First-principles data

γ-Mg₂GeO₄, +2.25% (001) biaxial strain, out-of-plane dimension fixed by AM05 -> conduction-band effective mass 0.30 m_e
O3-NaScO₂ (space group R3̄m, rhombohedral), biaxial ε∥ = +1%, (0001) plane by r2SCAN meta-GGA -> conduction-band effective mass 1.20 m_e
SrHfN₂ (space group P4/nmm, tetragonal) by r2SCAN meta-GGA -> conduction-band effective mass 0.35 m_e
ordered Sc₀.₅Ga₀.₅N (space group R3̄m, rhombohedral) by DFT (PBEsol) -> conduction-band effective mass 0.49 m_e
ordered Ti₀.₅Zr₀.₅S₂ (space group P3m1, trigonal), +1.5% [112̄0] uniaxial strain by WC (remark: doubtful: the gap is so narrow that the bands may be inverted) -> conduction-band effective mass 0.99 m_e
cubic perovskite CsCaBr3 (space group Pm-3m) by DFT (PBEsol) -> conduction-band effective mass 0.33 m_e
HgMoO₄ (space group C2/c, monoclinic) by r2SCAN meta-GGA -> conduction-band effective mass 0.86 m_e
CsAu (space group Pm3̄m, cubic), biaxial ε∥ = -1.2%, (110) plane by WC (remark: doubtful) -> conduction-band effective mass 0.20 m_e
HfSiC₂ (space group R3m, rhombohedral), +2% [0001] uniaxial strain by DFT (PBEsol) (remark: doubtful) -> conduction-band effective mass 0.63 m_e
InGaAlP₃ (space group P3m1, trigonal) by r2SCAN+D3(BJ) -> conduction-band effective mass 0.16 m_e
LiI (space group Fm3̄m, cubic), biaxial ε∥ = +1.5%, (001) plane by DFT (PBE) (remark: doubtful: the result may owe much to the strain of another method's geometry) -> conduction-band effective mass 0.58 m_e
ordered PtTe₀.₂₅S₀.₇₅ (space group I4̄2m, tetragonal) by DFT (PBEsol) (remark: doubtful: the gap is so narrow that the bands may be inverted) -> conduction-band effective mass 0.85 m_e
RbN₃ (space group P4/mmm, tetragonal), pressurized to 8 GPa by DFT-LDA -> conduction-band effective mass 0.55 m_e
Y₂PF₃ (space group Cmmm, orthorhombic), pressurized to 6 GPa by r2SCAN meta-GGA -> conduction-band effective mass 0.86 m_e
GaCrO₃ (space group R3c, rhombohedral) by r2SCAN+U+rVV10 -> conduction-band effective mass 2.11 m_e
LuBr₃ (space group R3̄, rhombohedral) by r2SCAN meta-GGA -> conduction-band effective mass 1.42 m_e